According to DFT (r2SCAN), Nb$_2$Ru$_3$Ga [P4/mmm] (remark: metallic, and in good metals electrons carry most of the heat) has a K/μ of 3.13, a compressional wave velocity of 5.76 km/s, a shear sound velocity of 2.73 km/s, a v$_m$ of 3.07 km/s, a Θ$_D$ of 370 K and a κ$_L$,min of 1.0 W m-1 K-1.

According to DFT (r2SCAN), ZrNiGe [Pnma] has a shortest Ni–Ge bond length of 2.40 angstrom and a shortest Zr–Ge bond length of 2.75 angstrom.

At the DFT (r2SCAN) level, In4P3Bi [P-43m] shows a formation energy of -0.22 eV/atom.

According to r²SCAN+rVV10, AlPTe4 [P-42c] has a n(Al 3p) per atom summed over filled states of 1.8, a centre of gravity of the occupied Al 3p states with respect to the top of the valence band of -5.20 eV, a n(P 3p) per atom summed over filled states of 3.3, a centre of gravity of the occupied P 3p states with respect to the top of the valence band of -4.72 eV, a n(Te 5s) per atom summed over filled states of 1.8 and a centre of gravity of the occupied Te 5s states with respect to the top of the valence band of -10.61 eV.

At the DFT (r2SCAN) level, the (210) surface of antiperovskite La$_3$SnC (remark: perhaps lowered by a distortion) shows a surface energy of 0.92 J/m².

According to DFT (r2SCAN), AgCuPtO$_4$ [C2/m] has a relative change in magnetic moment per unit volumetric strain, (dM/M)/(dV/V) of 0.07 and a modulus of hydrostatic compression of 141 GPa.

According to DFT-PBEsol, MgSc2InN [P4/mmm] has a frequency of the lowest Γ-point optical mode (negative values denote imaginary frequencies) of 152.3 1/cm.

At the r²SCAN+U level, CaVSb$_2$O$_8$ [Cmmm] shows a density of 5.40 g cm⁻³.